With MS2, we obtain for inverse Heusler Fe<sub>2</sub>CoGa a Fe spin magnetic moment m<sub>s</sub> of 2.52 Bohr magnetons and a Co spin magnetic moment m<sub>s</sub> of 1.23 Bohr magnetons.
With DFT (PBEsol), we obtain for TmFeO3 (Pnma) (remark: 4f moments left out) a Fe spin magnetic moment m<sub>s</sub> of 3.41 Bohr magnetons.